Computed values

DFT-r2SCAN run on Ti2CrIn (space group P4/mmm) finished: logarithmic volume derivative of the magnetic moment = 3.42, incompressibility K = 121 GPa
DFT-r2SCAN run on MnCoRh4Ga2 (space group P4/mmm) finished: logarithmic volume derivative of the magnetic moment = 0.22, incompressibility K = 211 GPa
DFT-r2SCAN run on VPdPt6 (space group P4/mmm) finished: logarithmic volume derivative of the magnetic moment = 3.25, incompressibility K = 252 GPa
DFT-r2SCAN run on Ta4Fe5Zn (space group P4/mmm) finished: logarithmic volume derivative of the magnetic moment = 2.40, incompressibility K = 189 GPa
DFT-r2SCAN run on V6CoGe (space group Pm-3) finished: logarithmic volume derivative of the magnetic moment = 7.54, incompressibility K = 196 GPa
DFT-r2SCAN run on Cr2Pd9Cu (space group P4/mmm) finished: logarithmic volume derivative of the magnetic moment = 0.59, incompressibility K = 171 GPa
DFT-r2SCAN run on ScMn6Ga6 (space group Imm2) finished: logarithmic volume derivative of the magnetic moment = 1.08, incompressibility K = 83.1 GPa
DFT-r2SCAN run on Ni3Rh2 (space group Immm) finished: logarithmic volume derivative of the magnetic moment = 0.95, incompressibility K = 227 GPa